Simulation summary

compound; symmetry; system; theory; estimated energy of Ce³⁺'s 5d-4f emission [eV]
monoclinic GdK3Br3Cl3; P21; -; an estimate of Ce³⁺'s light (r2SCAN+U ΔSCF and a learned potential's force constants, scaled to measurement); 3.44
cubic Lu2Sr3Si3O12; Ia-3d; site: Sr; an estimate of Ce³⁺'s light (r2SCAN+U ΔSCF and a learned potential's force constants, scaled to measurement); 2.26